Calculated properties

With HSE06, we obtain for AuSi₃C₄As in P3m1, #156 (temperature: 300) a lattice thermal conductivity along c at 300 K by the Boltzmann equation in HSE06 of 44.17 W/(m K).